Hf7TiO16 (Fm-3m), compare: mixture by RPBE against the same mixture relaxed again => RPBE energy relative to the mixture of competing phases 149 meV atom⁻¹